Simulation summary

PbB2S4 (I422) was studied in DFT (PBEsol), where its conventional cell volume equals 261.7 Å³ and its number of formula units Z equals 2.

strontium hafnium tin oxide (SrHfSn2O6) (#216) was studied in MACE-MPA-0 (machine-learned potential), where its conventional cell volume equals 558.6 Å³ and its number of formula units Z equals 4.

the Ta-Re compound Ta4Re (#166) was studied in OFR2, where its conventional cell volume (hexagonal axes) equals 254.4 Å³ and its number of formula units Z equals 3.

La3ScO (Pm-3m) was studied in SevenNet-l3i5 (machine-learned potential), where its conventional cell volume (Z = 1) equals 132.2 Å³.

TiMo2AlC2 (P63/mmc) was studied in DFT-LDA, where its conventional cell volume equals 139.7 Å³, its number of atoms in the cell equals 12 and its volume per atom equals 11.64 Å³.

the La-Ag-Pb-Ga compound La2Ag4PbGa (#166) was studied in DFT-LDA, where its conventional cell volume (hexagonal axes, Z = 3) equals 515.9 Å³.

yttrium nickel platinum carbide (Y2NiPtC) (#123) was studied in r2SCAN+rVV10, where its conventional cell volume equals 87.64 Å³, its number of atoms in the cell equals 5 and its volume per atom equals 17.53 Å³.

bismuth phosphide (BiP3) (#146) was studied in DFT-LDA, where its conventional cell volume (hexagonal axes, 12 atoms) equals 270.0 Å³ and its volume per atom equals 22.50 Å³.

cadmium mercury telluride (Cd3Hg2Te5) (#44) was studied in r2SCAN meta-GGA, where its conventional cell volume equals 707.0 Å³ and its number of formula units Z equals 2.

the Fe-Mn-Co-Pd compound FeMnCo2Pd8 (#162) was studied in DFT (PBEsol), where its conventional cell volume (Z = 1) equals 164.6 Å³.

Within r2SCAN meta-GGA, the Y-Mg-Pt compound YMgPt2 (#123) is found to have a conventional cell volume of 74.00 Å³ and a number of atoms in the cell of 4.

Within r2SCAN meta-GGA, RePO5 (#15) is found to have a conventional cell volume of 817.0 Å³, a number of formula units Z of 8 and a volume per atom of 14.59 Å³.

Within PET-OMat-S (machine-learned potential), the Ir-Co compound IrCo (#141) is found to have a conventional cell volume (Z = 4) of 100.5 Å³.

Within DFT (PBE), Lu3Cr6NiC2 (Cmcm) is found to have a conventional cell volume of 678.7 Å³ and a number of formula units Z of 4.

Within r2SCAN+rVV10, niobium ruthenium sulfide (NbRuS4) (#166) is found to have a conventional cell volume (hexagonal axes, Z = 3) of 340.0 Å³.

Within DFT (PBEsol), tantalum titanium carbide (Ta3Ti2C5) (#139) is found to have a conventional cell volume (Z = 2) of 211.9 Å³.

the Fe-Co-Ni compound Fe3CoNi2 (#47) was studied in PET-OMat-S (machine-learned potential), where its conventional cell volume (Z = 1) equals 67.32 Å³.

Mg2AlB6 (P6/mmm) was studied in r2SCAN meta-GGA, where its conventional cell volume (Z = 1) equals 82.08 Å³.

Within rVV10, C2HgN2Se2 (#14) is found to have a conventional cell volume (14 atoms) of 301.4 Å³.

Within r2SCAN meta-GGA, the Pr-Pd-Al compound PrPdAl (#189) is found to have a conventional cell volume (9 atoms) of 193.5 Å³ and a volume per atom of 21.50 Å³.

Within r2SCAN meta-GGA, the Hf-Zr-Mo-Zn compound HfZrMoZn (#99) is found to have a conventional cell volume (Z = 1) of 73.69 Å³.

Within r2SCAN meta-GGA, CdAt2 (#122) is found to have a conventional cell volume of 557.4 Å³, a number of atoms in the cell of 12 and a volume per atom of 46.45 Å³.

Within r2SCAN+U, vanadium oxide (V3O5) (#2) is found to have a conventional cell volume (Z = 2) of 164.8 Å³.

Within r2SCAN meta-GGA, PtAu2Ag4 (Cmmm) is found to have a conventional cell volume of 242.4 Å³ and a number of formula units Z of 2.

lithium strontium nitride (Li4SrN2) (#141) was studied in DFT (PBEsol), where its conventional cell volume equals 381.7 Å³ and its number of formula units Z equals 4.

Within r2SCAN+D4, SbSe2Br7 (#11) is found to have a conventional cell volume (Z = 2) of 639.4 Å³ and a volume per atom of 31.97 Å³.

CdZnSi2O6 (#146) was studied in MACE-MPA-0 (machine-learned potential), where its conventional cell volume (hexagonal axes) equals 321.5 Å³ and its number of formula units Z equals 3.

LaNiSiN (P4/nmm) was studied in r2SCAN meta-GGA, where its conventional cell volume (Z = 2) equals 122.0 Å³.

rubidium strontium aluminum germanide (Rb3Sr2Al10Ge2) (#139) was studied in r2SCAN+rVV10, where its conventional cell volume equals 992.1 Å³, its number of formula units Z equals 2 and its volume per atom equals 29.18 Å³.

Within SevenNet-0 (machine-learned potential), ZrTiSb2O (C2/m) (remark: doubtful: it relaxed to a cell whose proportions differ from the given one's by over 8%) is found to have a conventional cell volume of 410.3 Å³ and a number of formula units Z of 4.

CoPdNi2 (P2/m) was studied in EAM (force field), where its conventional cell volume equals 48.56 Å³ and its number of atoms in the cell equals 4.

Y2ZnGeO6 (#9) was studied in r2SCAN meta-GGA, where its conventional cell volume equals 1966 Å³ and its number of atoms in the cell equals 160.